Simulation summary

In4Ga2P3As3 (P3m1) | r2SCAN | cell volume (Z = 1): 302.4 Å³
Sn4Fe (No. 124) | MACE-MPA-0 (machine-learned potential) | cell volume (Z = 2): 234.6 Å³
FeAsS (No. 14) | LDA | cell volume: 163.0 Å³ | number of formula units Z: 4
SrPI (No. 107) | PBEsol | cell volume (6 atoms): 198.1 Å³
C7H11NO5 (P-1) | rVV10 | cell volume: 417.6 Å³ | number of atoms in the cell: 48
Co3CuAl4 (P2/m) | PBEsol | cell volume: 94.85 Å³ | number of atoms in the cell: 8 | volume per atom: 11.86 Å³
Co4FeGe3 (No. 123) | PBEsol | cell volume: 93.52 Å³ | number of formula units Z: 1
pyrite-type MnTe2 | r2SCAN | cell volume: 336.4 Å³ | number of atoms in the cell: 12
AlAu2BaGe (No. 129) | r2SCAN | cell volume (10 atoms): 226.3 Å³
Ni2YMgSi2 (No. 164) | r2SCAN | cell volume: 93.53 Å³ | number of formula units Z: 1
HgScF5 (Immm) | r2SCAN+rVV10 | cell volume: 224.6 Å³ | number of formula units Z: 2
BeLiP (No. 129) | rSCAN | cell volume (Z = 2): 78.48 Å³ | volume per atom: 13.08 Å³
MgCsF3 (No. 221) | TPSS | cell volume (Z = 1): 74.73 Å³ | volume per atom: 14.95 Å³
InNaBr4 (No. 156) | r2SCAN+D4 | cell volume (Z = 1): 165.3 Å³
Ta2ZrHfN4 (No. 25) | PBEsol | cell volume: 87.69 Å³ | number of formula units Z: 1
UOIBr (Pc) | r2SCAN+rVV10 | cell volume: 206.6 Å³ | number of formula units Z: 2 | volume per atom: 25.82 Å³